DFT results

compound & space group & system & theory & result \\
\hline
Hf5Si3 & P63/mcm & at a temperature of 600 K & r2SCAN meta-GGA & wavenumber below which vibrational modes carry 50% of the heat current 66 1/cm; wavenumber below which vibrational modes carry 90% of the heat current 170 1/cm \\
AuSr2Sb & Fm-3m & - & r2SCAN meta-GGA & mean atomic volume 31 Å³ per atom \\
VS2F5 & P1 & - & r²SCAN+U+rVV10 & D_calc 2.74 g/cc \\
BiZr2NaTe2 & R-3m & 4.5 GPa & DFT (PBEsol) & lowest zone-center optical phonon frequency (negative if imaginary) 81.13 1/cm \\